Simulation summary

formula, symmetry, theory, result
CaGdON, P4/mmm, r2SCAN, m_h* (ab plane) 0.15 m_0; c-axis hole effective mass 3.2 m_0
RaPb₅S₆, C2/m, r²SCAN+rVV10, "hole effective mass at 8° from [101] 0.40 m_0; hole effective mass at 9° from [101̄] 0.44 m_0; m*_h,b 0.55 m_0"
CsDyS₂, P6₃/mmc, r²SCAN+rVV10, m_h* (ab plane) 0.86 m_0; c-axis hole effective mass 11 m_0
RbAlUS4, P-1, r²SCAN+rVV10, hole effective mass at 16° from [11̄0] 19 m_0; hole effective mass at 17° from [110] 24 m_0
RbAg₂SbS₄, P3₂21, r²SCAN+rVV10, m_h* (ab plane) 0.54 m_0; c-axis hole effective mass 0.83 m_0
C7H15B10CoS2, P-1, r²SCAN+rVV10, hole effective mass at 7° from [111̄] 30 m_0
CsHgHF6, Cm, r2SCAN, "m*_h,b 0.64 m_0; c-axis hole effective mass 35 m_0"
SrLaMnRuO₆, Pc, r²SCAN+U, hole eff. mass (17° from a) 0.71 m_0; hole effective mass perpendicular to that direction 1.1 m_0
RbAgPb₂Br₆, R3, r²SCAN+rVV10, m_h* (ab plane) 1.6 m_0; c-axis hole effective mass 0.68 m_0
PtTeIBr, P2₁/m, r²SCAN+rVV10, "m*_h,b 0.37 m_0; effective hole mass m_h parallel to [101] 0.40 m_0; hole effective mass at 13° from [101̄] 1.6 m_0"
K₂ZnGeS₄, I4̄, r²SCAN+rVV10, m_h* (ab plane) 1.4 m_0; c-axis hole effective mass 0.66 m_0
Na₂Mn(SO₄)₂·2H₂O, P2₁/c, r²SCAN+U, "m*_h,b 17 m_0; hole effective mass along the a axis 24 m_0"